Computed values

- glassy Sr20Ti20O60, sulfur-on-oxygen substitution, average over sites: DFT (r2SCAN) (remark: the same calculation in HSE06 failed its lab check; a learned potential made the glass) charge-state transition level (+/2+) referenced to the VBM 1.60 eV, charge-state transition level (0/+) referenced to the VBM 0.85 eV, charge-state transition level (-/0) referenced to the VBM 3.34 eV, charge-state transition level (0/2+) referenced to the VBM 1.22 eV
- barium telluride (BaTe2) (space group I4/mcm, #140), (1 1 0) slab, terminated by half a plane of Te, with Te beneath: r²SCAN+rVV10 E_surf 0.6 J m-2
- Ag2MnSiSe4 (space group Pmn21, #31): r²SCAN+rVV10 effective electron mass in the c direction 0.23 m_0, electron effective mass along [100] 0.24 m_0, electron effective mass along the b axis 0.29 m_0
- intermetallic Pu3Al (space group P4mm, #99): hybrid DFT (HSE06) calculated band gap 0.0 eV
- strontium gallium germanide (Sr2GaGe) (space group P21/m, #11): DFT (r2SCAN) average volume per atom 30 Å^3/atom
- Fe5Co6Si (space group Immm): DFT (r2SCAN) N(EF) 0.29 per eV per atom
- AgHg2InTe3Se (space group Cm, #8): MS0 formation energy from the elements -0.3 eV/atom
- 2H-WS2, hydrogen at an interstitial site: hybrid DFT (HSE06) charge-state transition level (0/+) referenced to the VBM 1.14 eV, charge-state transition level (0/+) under the CBM 0.52 eV